{"compound": "Fr2LiCoF6", "space_group": "C2/m", "method": "HSE06", "sizes of the largest moments within atomic spheres (Co) [μB]": 3.19, "sizes of the largest moments within atomic spheres (F) [μB]": 0.14}
{"compound": "L10 AgAu", "space_group": "P4/mmm, #123", "method": "r2SCAN", "mean Bader basin volume (Ag) [Å³]": 15.8, "mean Bader basin volume (Au) [Å³]": 19.0}
{"compound": "kermesite (Sb2OS2)", "space_group": "P-1", "system": "Sb vacancy, site 2i at 0.33 0.85 0.59", "method": "HSE06", "remark": "further charges may be stable", "transition level above valence band (+1/-3) [eV]": 1.22, "transition level below conduction band (+1/-3) [eV]": 0.74}
{"compound": "CaLa₂Ni₄In₂", "space_group": "C2/m, #12", "method": "r2SCAN", "resistivity times mean free path along worst axis [×10⁻¹⁶ Ω m²]": 27.9}